Simulation summary

compound  space group  method  result
MnP-type NiSi  Pnma  HSEsol  volume of the unit cell 92.16 Å³; number of atoms in the cell 8; volume per atom 11.52 Å³
rutile GeO2  P42/mnm  GGA-PBEsol  volume of the unit cell (Z = 2) 56.55 Å³